Computed values

- H₅As₃O₁₀ (triarsenic acid) in P1̄, No. 2: the Bethe-Salpeter equation (on r2SCAN's bands) total oscillator strength of the first bright exciton 0.78 per nm³, height of the lowest singlet exciton above the lowest triplet 384.6 meV, best-polarised oscillator strength of the first bright exciton 2.4 per nm³, binding energy of the lowest singlet exciton by the Bethe-Salpeter equation 1.202 eV, height of the first bright exciton above the lowest singlet 318 meV, separation of the lowest singlet from the first that isn't dark 318 meV
- F2 H1 Mg1 Rb1 in Pmma, No. 51: the Bethe-Salpeter equation (on r2SCAN's bands) total oscillator strength of the first bright exciton 3.82 per nm³, height of the lowest singlet exciton above the lowest triplet 728.3 meV, best-polarised oscillator strength of the first bright exciton 11.5 per nm³, binding energy of the lowest singlet exciton by the Bethe-Salpeter equation 1.257 eV, height of the first bright exciton above the lowest singlet 0.000 meV, separation of the lowest singlet from the first that isn't dark 0.000 meV
- PbBrCl in Pnma: the Bethe-Salpeter equation (on r2SCAN's bands) total oscillator strength of the first bright exciton 9.77 per nm³, height of the lowest singlet exciton above the lowest triplet 199.8 meV, binding energy of the lowest singlet exciton by the Bethe-Salpeter equation 0.317 eV, height of the first bright exciton above the lowest singlet 0.000 meV
- Cl7 Cs3 Mg2 in I4/mmm, No. 139: the Bethe-Salpeter equation (on r2SCAN's bands) total oscillator strength of the first bright exciton 2.56 per nm³, height of the lowest singlet exciton above the lowest triplet 182.1 meV, best-polarised oscillator strength of the first bright exciton 3.8 per nm³, binding energy of the lowest singlet exciton by the Bethe-Salpeter equation 0.886 eV, height of the first bright exciton above the lowest singlet 0.000 meV, separation of the lowest singlet from the first that isn't dark 0.000 meV